HSE06+BSE run on LaAlF6 (space group Fm-3m, #225), uniaxially strained by +2% along [110] (remark: doubtful) finished: binding energy of the lowest direct exciton = 2.864 eV, energy of the lowest bright exciton = 6.529 eV, refractive index at 589 nm with excitons = 1.417
r2SCAN+rVV10 with HSE06 band edges run on TbZn(110)/SrF2(111) (remark: this method failed a lab check: a barrier's change between two metals on one substrate; 4f levels left out) finished: electron barrier = 2.34 eV, hole barrier = 6.73 eV